First-principles data

We ran hybrid DFT (HSE06) on Li₂GeBr₄ (I4/mmm) and found that its computed minimum direct band gap is 1.565 eV and its hole effective mass m_h* harmonically averaged over directions is 0.154 m_e. When ScGe₂SbTe₅ (P3m1) (-1% biaxial strain in the (0001) plane) is calculated with evGW0@PBEsol, the computed minimum direct band gap is 0.635 eV.